Li3Nb4O12 (P1) / HSE / max. abs. magnetic moment per O atom (within atomic spheres) 0.77 μB
Br6 Ir1 Mg1 (No. 12) / HSE / max. abs. magnetic moment per Ir atom (within atomic spheres) 0.59 μB
Ag2ZnZr2F14 (C2/m) / HSE / max. abs. magnetic moment per Ag atom (within atomic spheres) 0.61 μB
Ge2MoO6 (C2/c) / HSE / max. abs. magnetic moment per Mo atom (within atomic spheres) 1.05 μB